Computed values

Calculations on lithium hexaboride (LiB6) (Cmmm) with r2SCAN yield a unit cell volume (Z = 4) of 207.8 Å³ and a volume per atom of 7.420 Å³.

Calculations on Ga4Al3NAs6 (R3m) with MACE-MPA-0 (machine-learned potential) yield a conventional cell volume (hexagonal axes) of 912.8 Å³, a number of atoms in the cell of 42 and a volume per atom of 21.73 Å³.

Calculations on aluminum oxide chloride (AlOCl) (Pmmn) with r2SCAN+D3(BJ) yield a volume of the conventional unit cell of 88.34 Å³, a number of atoms in the cell of 6 and a volume per atom of 14.72 Å³.

Calculations on silver metaniobate (AgNbO3) (Fd-3m) with SevenNet-0+D3(BJ) (machine-learned potential) yield a unit-cell volume of 1153 Å³ and a number of formula units Z of 16.

With r2SCAN, we obtain for FeBi2F8 (C2/m) a volume of the conventional unit cell of 319.8 Å³, a number of atoms in the cell of 22 and a volume per atom of 14.53 Å³.

With SevenNet-l3i5 (machine-learned potential), we obtain for Hf3PN (Cmcm) a volume of the conventional unit cell (Z = 4) of 308.6 Å³.

Calculations on Hg2Zn3Se2Te3 (R3m) with r2SCAN+D4 yield a cell volume (hexagonal axes) of 854.2 Å³ and a number of formula units Z of 3.

With rVV10, we obtain for InAuB2C2 (P-3m1) a cell volume V (Z = 1) of 76.64 Å³.

Calculations on hexagonal antiperovskite Ba3NSb with PET-OMAD-S (machine-learned potential) yield a unit cell volume of 322.4 Å³, a number of formula units Z of 2 and a volume per atom of 32.24 Å³.

Calculations on Fe2P-type Pt2Ge with PBE yield a conventional cell volume of 143.8 Å³ and a number of atoms in the cell of 9.

With PET-OMat-S (machine-learned potential), we obtain for Ga3AlP2N2 (Pmm2) a volume of the unit cell of 125.9 Å³ and a number of formula units Z of 1.

With PBEsol, we obtain for PdAl2 (Fm-3m) a cell volume (Z = 4) of 204.6 Å³.

With PBEsol, we obtain for Ba2Ag3PdZn4 (C222) a conventional cell volume (20 atoms) of 435.4 Å³.

With r2SCAN, we obtain for Gd2S3-type scandium(III) oxide a unit cell volume (20 atoms) of 206.4 Å³.

Calculations on Cs2MgSn (Cmcm) with PBEsol+D3 yield a unit-cell volume (Z = 4) of 707.2 Å³ and a volume per atom of 44.20 Å³.

Calculations on MgMn4N5 (P1) with r2SCAN yield a unit-cell volume of 111.1 Å³, a number of formula units Z of 1 and a volume per atom of 11.11 Å³.

Calculations on monoclinic gallia with PBE yield a unit cell volume of 219.4 Å³, a number of formula units Z of 4 and a volume per atom of 10.97 Å³.

With PBEsol, we obtain for H4CrNBr3 (P63) a volume of the unit cell of 295.5 Å³, a number of formula units Z of 2 and a volume per atom of 16.42 Å³.

With r2SCAN+rVV10, we obtain for IrSn2 (Fm-3m) a volume of the conventional unit cell (Z = 4) of 255.2 Å³.

With r2SCAN, we obtain for lithium beryllium phosphate (LiBePO4) (R3) a volume of the conventional unit cell (hexagonal axes, 126 atoms) of 1223 Å³.

Calculations on Ag4SeF3 (I4/mmm) with r2SCAN yield a conventional cell volume (Z = 2) of 258.4 Å³.

With Tersoff (force field), we obtain for SiC (I212121) (remark: doubtful: it relaxed to a cell whose proportions differ from the given one's by over 8%) a unit-cell volume of 179.0 Å³, a number of atoms in the cell of 16 and a volume per atom of 11.18 Å³.

With r2SCAN, we obtain for MgNi6AsP3 (Amm2) a volume of the conventional unit cell (22 atoms) of 267.0 Å³.

With HSE06, we obtain for Ag2InGaTe4 (I-42m) a unit cell volume of 517.9 Å³ and a number of formula units Z of 2.

Calculations on MgAg2Bi (P4/mmm) with r2SCAN yield a unit cell volume (4 atoms) of 85.24 Å³.

With r2SCAN+rVV10, we obtain for Mo2(OH)Cl5 (Pm) a conventional cell volume (9 atoms) of 188.3 Å³ and a volume per atom of 20.92 Å³.

With PET-OMat-S (machine-learned potential), we obtain for ordered In0.5Al0.5N (P3m1) a unit cell volume of 53.00 Å³, a number of atoms in the cell of 4 and a volume per atom of 13.25 Å³.

Calculations on MgZn2CdTe4 (Pm) with PET-OMat-S (machine-learned potential) yield a unit-cell volume of 259.5 Å³, a number of formula units Z of 1 and a volume per atom of 32.44 Å³.

With r2SCANh, we obtain for vacancy-ordered double perovskite Rb2TeCl6 (Fm-3m) a unit cell volume of 1093 Å³, a number of formula units Z of 4 and a volume per atom of 30.37 Å³.

With PBEsol, we obtain for GeSi4C5 (Cm) a cell volume (20 atoms) of 220.8 Å³.

With PET-OMAD-S (machine-learned potential), we obtain for InAl3Sb4 (Cm) a conventional cell volume of 485.9 Å³ and a number of formula units Z of 2.

With r2SCAN, we obtain for Na9Au2Sb4 (R-3m) a conventional cell volume (hexagonal axes, 45 atoms) of 1313 Å³ and a volume per atom of 29.18 Å³.